{"formula": "Ni2Y2Te", "sg": "P-6m2", "case": "(0001)-plane biaxial strain: +1%", "xc": "SevenNet-0 (machine-learned potential)", "elastic strain energy [meV per atom]": 1.649, "⟨σ_∥⟩ (tension positive) [GPa]": 1.169}
{"formula": "PbAgSeF", "sg": "P4/nmm", "xc": "r2SCAN meta-GGA", "G [GPa]": 22.6, "Young's modulus [GPa]": 60.6, "Poisson ratio (ν)": 0.34, "volumetric mass density [g/cm3]": 8.45, "B [GPa]": 62.1, "universal elastic anisotropy index": 0.20}